{"compound": "B2PAs", "space_group": "P-4m2", "method": "PBEsol+D3(BJ)", "volume of the conventional unit cell (4 atoms) [Å³]": 49.14}
{"compound": "Mo2CuBiO8", "space_group": "P1", "method": "r2SCAN meta-GGA", "unit-cell volume (12 atoms) [Å³]": 157.4, "volume per atom [Å³]": 13.12}